formula, symmetry, lab value, functional, lowest zone-center optical phonon frequency (negative if imaginary) [1/cm], average linear CTE at room temperature [10⁻⁶/K], in-plane (⊥ c) coefficient of linear thermal expansion at room temperature [10⁻⁶/K], αc at room temperature [10⁻⁶/K], macroscopic Grüneisen parameter at room temperature, heat capacity at room temperature under constant pressure [J/(mol K)]
K2PtC2, "P-3m1, #164", -, DFT (PBEsol), 54.40, 20.73, 34.71, -7.239, 1.208, 105.25
zircon-type ScPO4, "I41/amd, #141", "linear thermal expansion coefficient = 5.5 10⁻⁶/K (zircon, 293 to 1473 K, average over axes, high-temperature XRD), linear thermal expansion coefficient = 8.4 10⁻⁶/K (zircon, along c, 293 to 1473 K, high-temperature XRD), heat capacity = 93.05 J/(mol K) (298 K)", DFT (PBEsol), 119.1, 5.381, 5.404, 5.334, 0.999, 98.52